Calculated properties

DFT-r2SCAN gives GaNaSbH (P63mc) a cell volume V of 175.1 Å³, a number of atoms in the cell of 8 and a volume per atom of 21.89 Å³.
r²SCAN+rVV10 gives Cu4Na3S4 (C2/m) a unit cell volume of 379.1 Å³ and a number of formula units Z of 2.
DFT-r2SCAN gives Ca4Ti3O10 (Pbca) a cell volume of 794.2 Å³ and a number of formula units Z of 4.
r²SCAN+rVV10 gives zinc-blende ZnSe a unit cell volume of 179.4 Å³ and a number of atoms in the cell of 8.
BLYP gives rock-salt zirconium mononitride (Fm-3m) a cell volume of 100.7 Å³ and a number of formula units Z of 4.
HISS gives CuCo (Pm-3m) (remark: doubtful) a unit cell volume of 25.62 Å³, a number of formula units Z of 1 and a volume per atom of 12.81 Å³.
DFT-PBE predicts that CrCs3O4F (I4/mcm) has a volume of the conventional unit cell (36 atoms) of 835.2 Å³.
DFT-PBEsol predicts that AlCu5Co (I4mm) has a cell volume V (14 atoms) of 163.3 Å³ and a volume per atom of 11.67 Å³.
DFT-PBE gives PdIrGe2 (Pmc21) a unit cell volume (Z = 2) of 129.9 Å³.
r²SCAN+rVV10 predicts that MoFeBiPbO6F (Cc) has a cell volume V (Z = 4) of 610.7 Å³.
PET-MAD-S 1.6 (machine-learned potential) predicts that Ag3Pt (Pm-3m) has a cell volume V of 66.81 Å³ and a number of atoms in the cell of 4.
DFT-r2SCAN predicts that NiPtO2 (R-3m) (remark: not the ground state) has a volume of the unit cell (hexagonal axes) of 127.7 Å³, a number of atoms in the cell of 12 and a volume per atom of 10.64 Å³.
DFT (LDA) gives In3AlLa2Te6 (Cm) a cell volume V of 770.7 Å³ and a number of formula units Z of 2.
DFT-PBEsol gives Fe2NbTiTa4 (P4/mmm) a unit cell volume (8 atoms) of 123.9 Å³.
HSEsol gives InCuCs2Br6 (I4/mmm) a unit cell volume (Z = 2) of 629.2 Å³.
PET-MAD-S 1.6 (machine-learned potential) predicts that SnGe5Si10 (P1) has a unit cell volume of 347.7 Å³ and a number of formula units Z of 1.
r²SCAN+rVV10 predicts that TlCs4I5 (I4) has a unit cell volume (20 atoms) of 1069 Å³.
PBE+D3(BJ) predicts that Ga3Al5Te3Se3S2 (Pm) has a unit cell volume of 412.9 Å³ and a number of atoms in the cell of 16.
DFT-PBEsol predicts that Zr2HfMn2S8 (C2/m) has a volume of the conventional unit cell of 525.6 Å³, a number of formula units Z of 2 and a volume per atom of 20.22 Å³.
DFT-PBEsol gives CsCl-type ruthenium monosilicide (Pm-3m) a cell volume V (Z = 1) of 24.64 Å³ and a volume per atom of 12.32 Å³.
DFT-PBEsol predicts that GaCuLi6 (P-6m2) has a unit-cell volume of 122.9 Å³, a number of formula units Z of 1 and a volume per atom of 15.36 Å³.
r²SCAN+rVV10 gives Ni8Si2As (C2/m) a unit-cell volume of 241.8 Å³, a number of formula units Z of 2 and a volume per atom of 10.99 Å³.
r²SCAN+rVV10 gives HgCuCs2Cl6 (I4/mmm) a unit-cell volume of 557.6 Å³ and a number of formula units Z of 2.
DFT-r2SCAN predicts that LuCo2Be3 (P6/mmm) has a conventional cell volume of 69.72 Å³, a number of formula units Z of 1 and a volume per atom of 11.62 Å³.